PBEsol gives W3Mo4 (space group Fmm2, #42) a unit-cell volume (28 atoms) of 434.6 Å³.
LDA predicts that Ge3HfSi2N8 (space group C2, #5) has a unit-cell volume of 304.9 Å³ and a number of atoms in the cell of 28.
r2SCAN gives Cs2KI3 (space group P-3m1, #164) a unit-cell volume of 323.2 Å³ and a number of atoms in the cell of 6.
r2SCAN predicts that La3RuPd2 (space group Cmmm, #65) has a unit-cell volume of 572.6 Å³ and a number of atoms in the cell of 24.
optB88-vdW gives Bi2InSe4 (space group R-3m, #166) a unit-cell volume (hexagonal axes, Z = 3) of 597.2 Å³.
PET-OMat-S (machine-learned potential) gives A15 triniobium aluminide a unit-cell volume (8 atoms) of 141.7 Å³ and a volume per atom of 17.71 Å³.
HISS gives Ti2Au2AlTl (space group P-4m2) a unit-cell volume (6 atoms) of 117.6 Å³.
SevenNet-0 (machine-learned potential) gives TaRuSi (space group Ima2) a unit-cell volume (36 atoms) of 532.6 Å³.
SevenNet-l3i5 (machine-learned potential) gives boron monoarsenide (space group P4_2/mnm, #136) a unit-cell volume of 113.6 Å³ and a number of atoms in the cell of 8.
PET-MAD-S 1.6+D3(BJ) (machine-learned potential) gives ZnCd3Sn4As6Sb2 (space group P1, #1) a unit-cell volume of 457.3 Å³ and a number of formula units Z of 1.
PET-MAD-S 1.6 (machine-learned potential) predicts that NaBaIrH6 (space group F-43m, #216) has a unit-cell volume (36 atoms) of 474.4 Å³.
r2SCAN+rVV10 gives LaPdGa3 (space group I-4m2, #119) a unit-cell volume (10 atoms) of 194.2 Å³.